## ScSbS<sub>3</sub> [No. 160]
G0W0 from r2SCAN results
G₀W₀ valence-band complexity factor: 2.9
G0W0 hole effective mass along the lightest direction: 0.50 m₀
maximum directional hole effective mass (G₀W₀): 1.12 m₀
assured Fermi surface complexity factor for holes from G0W0: 2.9
assured G0W0 hole DOS effective mass: 1.61 m₀